{"compound": "YAuAl", "space_group": "Pnma", "method": "DFT (r2SCAN)", "average self-force constant of Y [N/m]": 97, "average self-force constant of Au [N/m]": 99, "average self-force constant of Al [N/m]": 104}
{"compound": "Ni20Ga3B6", "space_group": "Fm-3m", "method": "DFT (r2SCAN)", "average self-force constant of Ni [N/m]": 184, "average self-force constant of Ga [N/m]": 122, "average self-force constant of B [N/m]": 174}